{"compound": "dhcp Al", "space_group": "P63/mmc", "method": "SCAN", "conventional cell volume [Å³]": 65.00, "number of atoms in the cell": 4, "volume per atom [Å³]": 16.25}
{"compound": "MgTm", "space_group": "Pm-3m", "method": "r2SCAN", "conventional cell volume (Z = 1) [Å³]": 55.70}
{"compound": "CsInS3", "space_group": "P2_1/c", "method": "PBEsol", "conventional cell volume (20 atoms) [Å³]": 654.0}
{"compound": "Ba2PdTe4", "space_group": "Immm", "method": "r2SCAN+rVV10", "conventional cell volume (Z = 2) [Å³]": 473.1}
{"compound": "Lu14Si14O47", "space_group": "C2/m", "method": "r2SCAN", "conventional cell volume [Å³]": 1912, "number of atoms in the cell": 150}
{"compound": "SrHgBr3", "space_group": "R3c", "method": "r2SCAN", "conventional cell volume (hexagonal axes, Z = 6) [Å³]": 1075}
{"compound": "Yb2Ni12P7", "space_group": "P-6", "method": "r2SCAN", "conventional cell volume [Å³]": 253.7, "number of formula units Z": 1}
{"compound": "Cd2SbCl", "space_group": "R-3m", "method": "PET-OMAD-S (machine-learned potential)", "conventional cell volume (hexagonal axes) [Å³]": 307.6, "number of formula units Z": 3}
{"compound": "RuCu", "space_group": "P-6m2", "method": "MACE-MPA-0 (machine-learned potential)", "conventional cell volume (Z = 1) [Å³]": 26.38}
{"compound": "Mg6Zn4CdSi", "space_group": "Cmmm", "method": "HSE06", "conventional cell volume (24 atoms) [Å³]": 447.9, "volume per atom [Å³]": 18.66}
{"compound": "LiBiZr2O6", "space_group": "P4/mmm", "method": "MACE-MPA-0+D3(BJ) (machine-learned potential)", "conventional cell volume [Å³]": 141.7, "number of formula units Z": 1}
{"compound": "MoPt5", "space_group": "Cmmm", "method": "r2SCAN", "conventional cell volume (12 atoms) [Å³]": 183.1}
{"compound": "HfZrSbN", "space_group": "P-6m2", "method": "MACE-MPA-0 (machine-learned potential)", "conventional cell volume (Z = 2) [Å³]": 137.1, "volume per atom [Å³]": 17.14}
{"compound": "ScMo2O6", "space_group": "P2_1", "method": "r2SCAN+U", "conventional cell volume (18 atoms) [Å³]": 209.3}
{"compound": "ZnTe", "space_group": "F-43m", "method": "r2SCAN", "conventional cell volume (8 atoms) [Å³]": 228.8}
{"compound": "IrPdAl4", "space_group": "C2/m", "method": "MACE-MPA-0 (machine-learned potential)", "conventional cell volume [Å³]": 173.6, "number of formula units Z": 2, "volume per atom [Å³]": 14.47}